Computed values

With G0W0@r2SCAN, we obtain for NbO₂ (space group P2₁/c) (start: r²SCAN) an inelastic mean free path of electrons at 5 eV by G0W0 of 0.3 nm.